formula; space group; method; result
SnGaCuSeS3; #1; HSE06 hybrid DFT; "volume of the unit cell 162.1 Å³; number of formula units Z 1"
Ca2MnAlO5; Ima2; r²SCAN+U; "unit-cell volume 430.6 Å³; number of formula units Z 4; volume per atom 11.96 Å³"
PS2; C2; rVV10; "conventional cell volume 559.7 Å³; number of atoms in the cell 24"
W2Ga3Se7; #174; vdW-DF-cx; "cell volume 561.4 Å³; number of atoms in the cell 24; volume per atom 23.39 Å³"
TaVC; #160; DFT (PBEsol); unit-cell volume (hexagonal axes, 9 atoms) 110.5 Å³
Ga5AgSe8; #111; r²SCAN+rVV10; "unit-cell volume (14 atoms) 342.4 Å³; volume per atom 24.46 Å³"
In6NAs5; #156; MACE-MPA-0 (machine-learned potential); "unit cell volume (Z = 1) 326.8 Å³; volume per atom 27.23 Å³"
BaAgN2; P4/mmm; OFR2; "unit cell volume 67.88 Å³; number of formula units Z 1; volume per atom 16.97 Å³"